1. AlTlF4 (I4/mcm): HSE06 calculated smallest direct gap 5.42 eV, calculated band gap including spin-orbit coupling 5.18 eV, calculated minimum vertical band gap in the presence of SOC 5.18 eV
2. BeCHF2 (P-3m1): HSE06 calculated smallest direct gap 3.92 eV
3. Zn2DyCeAs2O2 (P4mm): HSE06 (remark: 4f levels left out) calculated smallest direct gap 1.58 eV
4. Ca8H2As4O (I4/mmm): HSE06 calculated smallest direct gap 1.88 eV, calculated band gap including spin-orbit coupling 1.82 eV